Task: estimate the r²SCAN+rVV10 with HSE06 band edges result for Vac$_{\mathrm{Si}}$ in InSiTe$_3$ (P-31m) (remark: further charges may be stable).
Answer: zero-phonon transition energy for hole capture by the q = -2 defect 0.48 eV, E$_{rel}$ (h⁺ capture at q = -2) 0.07 eV, PL peak position for radiative hole capture by the -2 charge state 0.42 eV and FWHM at 300 K of the luminescence from hole capture by a centre of charge -2 0.14 eV